Computed values

Calculations on Bi2CePd (P4/nmm) with r2SCAN meta-GGA yield a total magnetic moment of 0.00 μB per formula unit. Calculations on CdCuO6Sn2 (R3) with GGA-PBE (remark: another spin order may be lower) yield a total magnetic moment of 1.0 μB per formula unit. Calculations on Co2Cs2O5 (R-3) with r2SCAN meta-GGA yield a magnetic moment per formula unit of 0.00 μB. With r2SCAN meta-GGA, we obtain for Al2HfNd (R3m) (remark: 4f moments left out) a total magnetic moment of 0.00 μB per formula unit.